Calculations on an interstitial H atom in tribarium silicate (I4/mcm) with DD-RSH-CAM yield a transition level (+/-) above E_v of 4.70 eV and a transition level (+/-) below E_c of 1.82 eV. Calculations on K2OsO4 (C2/m) with r²SCAN yield a magnetic moment of 0.00 μ_B/atom.